First-principles data

Crystal & Symmetry & Functional & Result \\
\hline
tetragonal LaPd₄Te₂ & P4₂/mnm, No. 136 & r²SCAN & imaginary part of the dielectric constant due to interband transitions at 3 eV 12; imaginary part of the dielectric constant due to interband transitions at 5 eV 6.1 \\
tetragonal BaPt₂GaGe & I4mm, No. 107 & r²SCAN & imaginary part of the dielectric constant due to interband transitions at 3 eV 9.8; imaginary part of the dielectric constant due to interband transitions at 5 eV 5.4 \\
tetragonal SrYGa₄ & I-4m2, No. 119 & r²SCAN & imaginary part of the dielectric constant due to interband transitions at 3 eV 13; imaginary part of the dielectric constant due to interband transitions at 5 eV 8.0 \\
tetragonal YRu₂GeP & I4mm, No. 107 & r²SCAN & imaginary part of the dielectric constant due to interband transitions at 0.5 eV 16; imaginary part of the dielectric constant due to interband transitions at 0.75 eV 24; imaginary part of the dielectric constant due to interband transitions at 1 eV 25; imaginary part of the dielectric constant due to interband transitions at 1.25 eV 11; imaginary part of the dielectric constant due to interband transitions at 1.5 eV 9.9; imaginary part of the dielectric constant due to interband transitions at 2 eV 13 \\